Calculated properties

Q: What does MACE-MPA-0 (machine-learned potential) give for tetragonal Fe₂PtNi₉ (P4/mmm, no. 123)?
A: The volume of the conventional unit cell is 138.4 Å³ and the number of formula units Z is 1.

Q: What does r2SCAN+D4 give for α-hafnium chloronitride?
A: The volume of the conventional unit cell is 117.3 Å³, the number of atoms in the cell is 6 and the volume per atom is 19.55 Å³.

Task: estimate the r2SCAN+U result for monoclinic CoMoCl₅ (C2/m, no. 12).
Answer: volume of the conventional unit cell 684.9 Å³ and number of formula units Z 4

Q: What does PET-OMat-S+D3(BJ) (machine-learned potential) give for trigonal InGa₃Te₄ (P3m1, no. 156)?
A: The volume of the conventional unit cell is 248.6 Å³ and the number of formula units Z is 1.

Task: estimate the r2SCAN+rVV10 result for orthorhombic Li₂IrPt (Pmm2, no. 25).
Answer: volume of the conventional unit cell (4 atoms) 53.00 Å³ and volume per atom 13.25 Å³

Q: What does PET-OMat-S (machine-learned potential) give for trigonal GaAl₂As₃ (P3m1, no. 156)?
A: The volume of the conventional unit cell (Z = 1) is 141.8 Å³ and the volume per atom is 23.63 Å³.

Task: estimate the PBE result for hexagonal BaVO₃ (P6₃/mmc, no. 194).
Answer: volume of the conventional unit cell 140.0 Å³, number of atoms in the cell 10 and volume per atom 14.00 Å³

Task: estimate the SCAN+rVV10 result for cubic Sc₄P₃Se (Pm-3m, no. 221).
Answer: volume of the conventional unit cell (8 atoms) 151.7 Å³

Q: What does HSEsol give for trigonal Cs₂InH₃ (P-3m1, no. 164)?
A: The volume of the conventional unit cell is 329.5 Å³ and the number of atoms in the cell is 12.

Task: estimate the r2SCAN result for ScNiRh (Imma).
Answer: volume of the conventional unit cell 177.2 Å³ and number of atoms in the cell 12

Task: estimate the r2SCAN result for Y4MgSi3 (I4/mcm).
Answer: volume of the conventional unit cell 740.8 Å³ and number of atoms in the cell 32

Task: estimate the WC result for Ti8Mn3Ag (P4/mmm).
Answer: volume of the conventional unit cell 177.6 Å³ and number of formula units Z 1

Q: What does LDA give for NiRhF6 (R-3) (remark: doubtful)?
A: The volume of the conventional unit cell (hexagonal axes, Z = 3) is 250.2 Å³ and the volume per atom is 10.43 Å³.

Task: estimate the r2SCAN result for tetragonal Ti₂InC₂ (I4/mmm, no. 139).
Answer: volume of the conventional unit cell 126.6 Å³ and number of formula units Z 2

Task: estimate the LDA result for tetragonal VCuAl₂ (P4/mmm, no. 123).
Answer: volume of the conventional unit cell (4 atoms) 51.57 Å³

Q: What does r2SCAN+U give for hexagonal CsCrF₄ (P-62m, no. 189)?
A: The volume of the conventional unit cell is 310.7 Å³, the number of formula units Z is 3 and the volume per atom is 17.26 Å³.

Q: What does SevenNet-0 (machine-learned potential) give for half-Heusler LiInGe (F-43m)?
A: The volume of the conventional unit cell is 259.9 Å³, the number of formula units Z is 4 and the volume per atom is 21.65 Å³.

Task: estimate the r2SCAN result for orthorhombic YPd (Cmcm, no. 63).
Answer: volume of the conventional unit cell (8 atoms) 178.4 Å³

Q: What does HSE06 give for BaSiGe (P213)?
A: The volume of the conventional unit cell (Z = 4) is 317.3 Å³ and the volume per atom is 26.44 Å³.

Task: estimate the PBEsol result for rhombohedral Y₂ScTiO₆ (R-3, no. 148).
Answer: volume of the conventional unit cell (hexagonal axes) 362.7 Å³ and number of formula units Z 3

Task: estimate the r2SCAN+rVV10 result for Ga2Se3 (R-3m).
Answer: volume of the conventional unit cell (hexagonal axes) 325.9 Å³ and number of formula units Z 3

Task: estimate the r2SCAN result for monoclinic WSiO₅ (C2/c, no. 15).
Answer: volume of the conventional unit cell (Z = 4) 352.2 Å³ and volume per atom 12.58 Å³

Task: estimate the r2SCAN+D3(BJ)-ATM result for double perovskite Ba₂ScTaO₆.
Answer: volume of the conventional unit cell (40 atoms) 555.2 Å³ and volume per atom 13.88 Å³

Task: estimate the PET-OMat-S (machine-learned potential) result for Al2MnCo (P4/mmm).
Answer: volume of the conventional unit cell (Z = 1) 49.33 Å³